DFT results

We ran r2SCAN+rVV10 on La5SiTe4 in I4/m and found that its density is 6.17 g/cm³, its energy above competing phases is 9 meV/atom, its cohesive energy is 5.29 eV/atom and its states at Fermi level is 0.54 per eV per atom.
When C4H3AgN2O in P21/c is calculated with r2SCAN+rVV10, the bulk modulus is 34 GPa.
We ran HSE06 + spin-orbit coupling on p-type carriers in Ba2ZnS3 in Pnma and found that its Seebeck coefficient at 900 K (doping 1e+18 per cm³) is 709 μV/K, its Seebeck coefficient at 900 K (doping 1e+19 per cm³) is 511 μV/K, its Seebeck coefficient at 900 K (doping 1e+20 per cm³) is 316 μV/K and its Seebeck coefficient at 900 K (doping 1e+21 per cm³) is 140 μV/K.
When ScRhNiHg in F-43m is calculated with DFT-PBEsol, the lowest optical phonon at the zone centre (negative if imaginary) is 137.3 cm⁻¹.